Calculated properties

r²SCAN0 gives tetragonal Ca₂AsCl (space group P4/mmm) a volume of the unit cell (Z = 1) of 102.6 Å³ and a volume per atom of 25.64 Å³.

r²SCAN+U gives trigonal GdAlWO₆ (space group P-31c) a volume of the unit cell of 216.4 Å³ and a number of atoms in the cell of 18.